DFT results

crystal  symmetry  method  remark  result
Lu$_8$AsP$_3$Sb$_4$  I4/mmm  DFT-PBEsol  -  cell volume V 768.5 Å³; number of formula units Z 2
NiPt$_2$W  Pmmm  PET-OMat-S (machine-learned potential)  -  unit cell volume (4 atoms) 57.75 Å³
PbCdGeO$_4$  Pmc2$_1$  DFT-HSE06  -  unit cell volume 195.2 Å³; number of atoms in the cell 14
SrBa$_3$C$_8$  C2  PET-OMAD-S+D3(BJ) (machine-learned potential)  -  unit-cell volume 502.0 Å³; number of formula units Z 2
BiPbPd  I4mm  PBE+D3(BJ)  -  volume of the unit cell (6 atoms) 143.9 Å³
OsBaN$_3$  Pmc2$_1$  mBEEF  -  unit cell volume 195.2 Å³; number of atoms in the cell 10
Ti$_3$HfO$_8$  Pmmm  DFT-PBEsol  -  cell volume V 130.5 Å³; number of atoms in the cell 12
Fe3GeTe2  P63/mmc  DFT-r2SCAN  -  volume of the unit cell 242.6 Å³; number of atoms in the cell 12
Ca3RuO5  P21  DFT-r2SCAN  -  cell volume 938.9 Å³; number of atoms in the cell 72; volume per atom 13.04 Å³
MnIr2Au  Pmm2  DFT-PBE  not the ground state  unit cell volume 60.65 Å³; number of atoms in the cell 4
Be$_3$Y$_2$Si$_5$  P-3m1  DFT-r2SCAN  -  conventional cell volume (Z = 2) 345.6 Å³
HgSnBi2  R3m  DFT-PBE  -  volume of the conventional unit cell (hexagonal axes, Z = 3) 480.9 Å³
Pt  Fm-3m  DFT-r2SCAN  -  cell volume V 61.67 Å³; number of atoms in the cell 4
cubic perovskite SRO  -  DFT-r2SCAN  not the ground state  volume of the unit cell 61.70 Å³; number of atoms in the cell 5
half-Heusler BiNiMg  -  DFT-r2SCAN  -  volume of the conventional unit cell (12 atoms) 238.3 Å³
diaspore-type HGaO$_2$  -  DFT-PBEsol  -  volume of the unit cell 130.4 Å³; number of atoms in the cell 16
Rb4Br2IClF4  Amm2  r2SCAN+SOC  -  unit cell volume 655.1 Å³; number of atoms in the cell 24
rutile iridium oxide  -  DFT-PBE  -  volume of the conventional unit cell 65.75 Å³; number of atoms in the cell 6; volume per atom 10.96 Å³
InSbTe$_2$  R-3m  DFT-PBEsol  -  volume of the unit cell (hexagonal axes, 12 atoms) 369.5 Å³
Be$_3$Mo$_2$B$_2$  C2/m  DFT-r2SCAN  -  unit cell volume 130.8 Å³; number of atoms in the cell 14
UCe$_2$S$_6$  Immm  DFT-r2SCAN  -  volume of the conventional unit cell (Z = 2) 420.1 Å³
manganese dihydrogen diphosphate  C2/c  r2SCAN+U  -  unit cell volume (48 atoms) 517.9 Å³
MoSc$_3$N$_4$  Pm-3m  DFT-HSE06  -  volume of the conventional unit cell 87.28 Å³; number of formula units Z 1
ErPO4  I41/amd  optB88-vdW  -  unit cell volume (24 atoms) 283.4 Å³; volume per atom 11.81 Å³